Task: estimate the optB88-vdW result for FeGa2 intermetallic (P4/mmm) (remark: not the ground state; doubtful).
Answer: unit-cell volume 46.10 Å³ and number of formula units Z 1

Q: What does SevenNet-0 (machine-learned potential) give for CaAgAsS4 (I-4)?
A: The unit-cell volume (Z = 2) is 394.2 Å³.

Q: What does r²SCAN+rVV10 give for the thallium gold sulfide TlAuS2 (Cmcm)?
A: The unit-cell volume (Z = 4) is 450.1 Å³.

Q: What does DFT (PBE) give for the vanadium cobalt germanide V9Co3Ge7 (P-6)?
A: The unit-cell volume is 261.1 Å³ and the number of formula units Z is 1.